DFT results

compound & symmetry & functional & unit cell volume (hexagonal axes) [Å³] & number of formula units Z \\
\hline
AlGeN$_3$Zn & No. 166 & r²SCAN & 371.5 & 6 \\